Calculated properties

* BaLa2ScO5 (Immm): r2SCAN meta-GGA density of electronic states at ε_F 0.16 per eV per atom